r2SCAN run on Ti2NH (R-3m) finished: volume of the unit cell (hexagonal axes) = 113.0 Å³, number of atoms in the cell = 12
r²SCAN+rVV10 run on As4Te4 (P2_1/c, no. 14) finished: volume of the unit cell = 1023 Å³, number of formula units Z = 4
SevenNet-0 (machine-learned potential) run on Cd2Pd (P-3m1, no. 164) finished: volume of the unit cell (Z = 1) = 58.28 Å³
PBE+D3(BJ) run on Sb2AsPO8 (Pm) finished: volume of the unit cell (Z = 1) = 171.4 Å³, volume per atom = 14.28 Å³
r2SCAN run on RhYSr3O6 (R-3c, no. 167) finished: volume of the unit cell (hexagonal axes, 66 atoms) = 937.9 Å³, volume per atom = 14.21 Å³
r2SCAN run on PdPr6La (P-6m2, no. 187) finished: volume of the unit cell = 281.9 Å³, number of formula units Z = 1, volume per atom = 35.24 Å³
PBEsol run on V6C3N2 (C2/m) finished: volume of the unit cell (22 atoms) = 205.1 Å³
r2SCAN run on PdTi2 (Fmmm, no. 69) finished: volume of the unit cell (12 atoms) = 191.1 Å³, volume per atom = 15.93 Å³